Simulation summary

Crystal, Space group, Theory, Computed electronic band gap E_g with SOC included [eV]
SrCaCuSb2, No. 36, r2SCAN+rVV10, 0.00